Computed values

According to HSE06, tetragonal TaBaRbO4 (P4/nmm) has a computed bandgap energy of 3.6 eV.
At the HSE06 level, NaLi3CoTeO6 (C2) shows a computed bandgap energy of 3.9 eV.
At the HSE06 level, triclinic Lu2Se3 (P-1) shows a computed bandgap energy of 2.4 eV.
According to HSE06, monoclinic Sn4Ge2Se3Te3 (P2/m) (at 2 gigapascals) has a computed bandgap energy of 0.0 eV.